{"compound": "Y2HfCu6", "space_group": "P6/mmm", "method": "DFT-r2SCAN", "unit cell volume [Å³]": 152.8, "number of formula units Z": 1}